DFT results

- InGaAs$_2$ (110) contacted by Ir: r2SCAN interface energy 0.937 J/m²
- AlN (10-10) contacted by V$_2$C: r2SCAN interface energy 2.82 J/m²
- ZnO (10-10) contacted by Mg$_2$Au: r2SCAN interface energy -2.61 J/m²
- YGa2 on AlGaN2(0001): r2SCAN interface energy 1.12 J/m²